DFT results

With r2SCAN, of the electrons alone, at long wavelengths, we obtain for monoclinic MgF2 (magnesium fluoride) (space group C2/m) a refr. index of 1.339 and a Δn of 0.025. Experimentally, MgF2 (P42/mnm) has a refractive index of 1.38 (at 500 nm) and a size of the birefringence of 0.012 (single crystal, green light, optically positive).

With r2SCAN, of the electrons alone, at long wavelengths, we obtain for cubic Cs3TlF6 (space group Fm-3m) a refr. index of 1.506 and a Δn of 0.000.